According to r2SCAN + SOC, La3NSe3 in Pnma, No. 62 has a magnitude of the valence-band spin splitting of 0.00 meV, an α (VB spin splitting) of 0.00 eV Å, a conduction-electron spin splitting of 0.00 meV and a spin-splitting coefficient α_CB of 0.00 eV Å.
At the r2SCAN + SOC level, La4MgTe7 in Cm, No. 8 shows a magnitude of the valence-band spin splitting of 7 meV, an α (VB spin splitting) of 0.17 eV Å and a conduction-electron spin splitting of 0.00 meV.
At the r2SCAN + SOC level, FrRb3Au4 in R-3m, No. 166 shows a magnitude of the valence-band spin splitting of 0.00 meV, an α (VB spin splitting) of 0.00 eV Å, a conduction-electron spin splitting of 0.00 meV and a spin-splitting coefficient α_CB of 0.00 eV Å.
At the r2SCAN + SOC level, CsHg3Br7 in C2/m, No. 12 shows a magnitude of the valence-band spin splitting of 0.00 meV, an α (VB spin splitting) of 0.00 eV Å, a conduction-electron spin splitting of 0.00 meV and a spin-splitting coefficient α_CB of 0.00 eV Å.
According to r2SCAN + SOC, C7H8KNO3 in P21/c, No. 14 has a magnitude of the valence-band spin splitting of 0.00 meV, an α (VB spin splitting) of 0.00 eV Å, a conduction-electron spin splitting of 0.00 meV and a spin-splitting coefficient α_CB of 0.00 eV Å.
According to r2SCAN + SOC, NaCu3Te2 in R-3m, No. 166 has a magnitude of the valence-band spin splitting of 0.00 meV, an α (VB spin splitting) of 0.00 eV Å, a conduction-electron spin splitting of 0.00 meV and a spin-splitting coefficient α_CB of 0.00 eV Å.
At the r2SCAN + SOC level, BaCa2CdBr8 in P2/m, No. 10 shows a magnitude of the valence-band spin splitting of 0.00 meV, an α (VB spin splitting) of 0.00 eV Å, a conduction-electron spin splitting of 0.00 meV and a spin-splitting coefficient α_CB of 0.00 eV Å.
At the r2SCAN + SOC level, Ba2Ca3Bi4 in P21/c, No. 14 shows a magnitude of the valence-band spin splitting of 0.00 meV, an α (VB spin splitting) of 0.00 eV Å, a conduction-electron spin splitting of 0.00 meV and a spin-splitting coefficient α_CB of 0.00 eV Å.
According to r2SCAN + SOC, GeAs4S8 in F-43m has a magnitude of the valence-band spin splitting of 0.00 meV and a conduction-electron spin splitting of 0.00 meV.
At the r2SCAN + SOC level, Ca(HSeO4)2·H2O in P21/c, No. 14 shows a magnitude of the valence-band spin splitting of 0.00 meV, an α (VB spin splitting) of 0.00 eV Å, a conduction-electron spin splitting of 0.00 meV and a spin-splitting coefficient α_CB of 0.00 eV Å.
According to r2SCAN + SOC, Cs2PbNb6Cl18 in R-3, No. 148 has a magnitude of the valence-band spin splitting of 0.00 meV, an α (VB spin splitting) of 0.00 eV Å, a conduction-electron spin splitting of 0.00 meV and a spin-splitting coefficient α_CB of 0.00 eV Å.
According to r2SCAN + SOC, Ba5B4TeO14 in P4/mnc, No. 128 has a magnitude of the valence-band spin splitting of 0.00 meV, an α (VB spin splitting) of 0.00 eV Å, a conduction-electron spin splitting of 0.00 meV and a spin-splitting coefficient α_CB of 0.00 eV Å.
According to r2SCAN + SOC, LiPdRhO4 in Imma, No. 74 has a magnitude of the valence-band spin splitting of 0.00 meV, an α (VB spin splitting) of 0.00 eV Å, a conduction-electron spin splitting of 0.00 meV and a spin-splitting coefficient α_CB of 0.00 eV Å.
At the r2SCAN + SOC level, thallium monofluoride in Pbcm, No. 57 shows a magnitude of the valence-band spin splitting of 0.00 meV, an α (VB spin splitting) of 0.00 eV Å, a conduction-electron spin splitting of 0.00 meV and a spin-splitting coefficient α_CB of 0.00 eV Å.
According to r2SCAN + SOC, Ca2PCl in C2/c, No. 15 has a magnitude of the valence-band spin splitting of 0.00 meV, an α (VB spin splitting) of 0.00 eV Å, a conduction-electron spin splitting of 0.00 meV and a spin-splitting coefficient α_CB of 0.00 eV Å.
At the r2SCAN + SOC level, rubidium hexafluorotantalate(V) in R-3, No. 148 shows a magnitude of the valence-band spin splitting of 0.00 meV, an α (VB spin splitting) of 0.00 eV Å, a spin-orbit split-off energy of the conduction band of 0.48 eV, a conduction-electron spin splitting of 0.00 meV and a spin-splitting coefficient α_CB of 0.00 eV Å.
At the r2SCAN + SOC level, CsSrTaO4 in P21/m shows a magnitude of the valence-band spin splitting of 0.00 meV, an α (VB spin splitting) of 0.00 eV Å, a conduction-electron spin splitting of 0.00 meV and a spin-splitting coefficient α_CB of 0.00 eV Å.
At the r2SCAN + SOC level, K4ZnO3 in P-1, No. 2 shows a magnitude of the valence-band spin splitting of 0.00 meV, an α (VB spin splitting) of 0.00 eV Å, a conduction-electron spin splitting of 0.00 meV and a spin-splitting coefficient α_CB of 0.00 eV Å.
At the r2SCAN + SOC level, Ca2YNbO6 in Pc shows a magnitude of the valence-band spin splitting of 0.00 meV, a conduction-electron spin splitting of 18 meV and a spin-splitting coefficient α_CB of 0.29 eV Å.
According to r2SCAN + SOC, Y4C2SeS in P-6m2, No. 187 has a magnitude of the valence-band spin splitting of 0.00 meV and a conduction-electron spin splitting of 0.00 meV.
At the r2SCAN + SOC level, Sc2WO6 in P321, No. 150 shows a magnitude of the valence-band spin splitting of 10 meV, an α (VB spin splitting) of 0.18 eV Å, a conduction-electron spin splitting of 33 meV and a spin-splitting coefficient α_CB of 0.24 eV Å.
At the r2SCAN + SOC level, SrCa3Br8 in R-3m, No. 166 shows a magnitude of the valence-band spin splitting of 0.00 meV, an α (VB spin splitting) of 0.00 eV Å, a conduction-electron spin splitting of 0.00 meV and a spin-splitting coefficient α_CB of 0.00 eV Å.
According to r2SCAN + SOC, C8H16N2O6 in P21/c has a magnitude of the valence-band spin splitting of 0.00 meV, an α (VB spin splitting) of 0.00 eV Å, a conduction-electron spin splitting of 0.00 meV and a spin-splitting coefficient α_CB of 0.00 eV Å.
According to r2SCAN + SOC, wurtsalt ZnZrN2 in P3m1, No. 156 has a magnitude of the valence-band spin splitting of 0.00 meV and a conduction-electron spin splitting of 1 meV.
At the r2SCAN + SOC level, C5H10N7NaO2 in P-1, No. 2 shows a magnitude of the valence-band spin splitting of 0.00 meV, an α (VB spin splitting) of 0.00 eV Å, a conduction-electron spin splitting of 0.00 meV and a spin-splitting coefficient α_CB of 0.00 eV Å.
At the r2SCAN + SOC level, CaGa2Te4 in Cccm, No. 66 shows a magnitude of the valence-band spin splitting of 0.00 meV, an α (VB spin splitting) of 0.00 eV Å, a conduction-electron spin splitting of 0.00 meV and a spin-splitting coefficient α_CB of 0.00 eV Å.
At the r2SCAN + SOC level, triclinic zinc molybdenum oxide shows a magnitude of the valence-band spin splitting of 0.00 meV, an α (VB spin splitting) of 0.00 eV Å, a conduction-electron spin splitting of 0.00 meV and a spin-splitting coefficient α_CB of 0.00 eV Å.
According to r2SCAN + SOC, Sr5CaAl2O8F2 in Fmm2, No. 42 has a magnitude of the valence-band spin splitting of 0.00 meV and a conduction-electron spin splitting of 0.00 meV.
According to r2SCAN + SOC, GaHfSbO6 in P42nm, No. 102 has a magnitude of the valence-band spin splitting of 0.00 meV and a conduction-electron spin splitting of 0.00 meV.
At the r2SCAN + SOC level, K2TiBr2Cl4 in I4/mmm shows a magnitude of the valence-band spin splitting of 0.00 meV, an α (VB spin splitting) of 0.00 eV Å, a conduction-electron spin splitting of 0.00 meV and a spin-splitting coefficient α_CB of 0.00 eV Å.
According to r2SCAN + SOC, CoSbP in Pbca has a magnitude of the valence-band spin splitting of 0.00 meV, an α (VB spin splitting) of 0.00 eV Å, a conduction-electron spin splitting of 0.00 meV and a spin-splitting coefficient α_CB of 0.00 eV Å.
At the r2SCAN + SOC level, Ba3MgTiWO9 in P63mc, No. 186 shows a magnitude of the valence-band spin splitting of 0.00 meV and a conduction-electron spin splitting of 0.00 meV.